| Crystal | Symmetry | Functional | Result |
|---|---|---|---|
| Zr<sub>2</sub>Sn | I4/mmm, no. 139 | r2SCAN | elongation of the equilibrium shape 1; flatness of the equilibrium shape 1.06; mean surface energy of the equilibrium shape 1.41 J/m²; formation energy of a 5 nm particle -0.264 eV per atom; sphericity of the equilibrium shape 0.91 |
| Ba<sub>4</sub>ZrNb<sub>9</sub>O<sub>18</sub> | I4/mmm, no. 139 | r2SCAN | elongation of the equilibrium shape 1; flatness of the equilibrium shape 1.19; share of the equilibrium shape on its main form of face 42 %; mean surface energy of the equilibrium shape 1.36 J/m²; formation energy of a 5 nm particle -2.734 eV per atom; sphericity of the equilibrium shape 0.87 |
| LiBaPb11 | C2/m | r²SCAN+rVV10 | elongation of the equilibrium shape 1.09; flatness of the equilibrium shape 1.011; share of the equilibrium shape on its main form of face 16 %; mean surface energy of the equilibrium shape 0.48 J/m²; formation energy of a 5 nm particle -0.052 eV per atom; sphericity of the equilibrium shape 0.96 |
| Mg2(BO3)F | Pnma | r2SCAN | elongation of the equilibrium shape 1.27; flatness of the equilibrium shape 1.429; share of the equilibrium shape on its main form of face 60 %; mean surface energy of the equilibrium shape 1.00 J/m²; formation energy of a 5 nm particle -3.015 eV per atom; sphericity of the equilibrium shape 0.84 |
| Hf<sub>2</sub>Ga | I4/mcm, no. 140 | r²SCAN+rVV10 | elongation of the equilibrium shape 1; flatness of the equilibrium shape 1.05; mean surface energy of the equilibrium shape 2.23 J/m²; formation energy of a 5 nm particle -0.146 eV per atom; sphericity of the equilibrium shape 0.97; share of the equilibrium shape on {001} 2.1 % |
| La<sub>3</sub>BiTe<sub>2</sub> | Cmmm, no. 65 | r2SCAN | elongation of the equilibrium shape 1.02; flatness of the equilibrium shape 1.04; mean surface energy of the equilibrium shape 0.47 J/m²; formation energy of a 5 nm particle -1.524 eV per atom; sphericity of the equilibrium shape 0.81 |
| Ba<sub>3</sub>Sc<sub>2</sub>F<sub>12</sub> | P4/mbm, no. 127 | r²SCAN+rVV10 | elongation of the equilibrium shape 1; flatness of the equilibrium shape 1.1; share of the equilibrium shape on its main form of face 74 %; mean surface energy of the equilibrium shape 0.62 J/m²; formation energy of a 5 nm particle -4.254 eV per atom; sphericity of the equilibrium shape 0.89 |